Calculated properties

## niobium(IV) sulfide (NbS2) (space group P42/mnm)
PBEsol results
volume of the conventional unit cell: 118.3 Å³
number of atoms in the cell: 6

## As4SeS3Cl4 (space group Cm)
r2SCAN+D3(BJ) results
volume of the conventional unit cell (24 atoms): 593.5 Å³

## FeIrNiGa (space group F-43m)
HSE12s results
remark: doubtful
volume of the conventional unit cell (Z = 4): 215.0 Å³

## AlB2-type zirconium boride
PBEsol results
volume of the conventional unit cell (3 atoms): 30.27 Å³